Calculated properties

Task: estimate the r2SCAN+rVV10 result for RbLiSbCl₆ [P312, trigonal].
Answer: volume of the conventional unit cell (9 atoms) 268.3 Å³

Q: What does DFT-r2SCAN give for TaNi2Cu [P4/mmm]?
A: The volume of the conventional unit cell (4 atoms) is 50.45 Å³.

Task: estimate the DFT-r2SCAN result for Rb₂Y₂NpO₆ [C2/m, monoclinic].
Answer: volume of the conventional unit cell 416.5 Å³, number of formula units Z 2 and volume per atom 18.93 Å³

Q: What does r2SCAN+rVV10 give for NaFe₂VS₄ [Cm, monoclinic]?
A: The volume of the conventional unit cell (Z = 2) is 343.4 Å³ and the volume per atom is 21.46 Å³.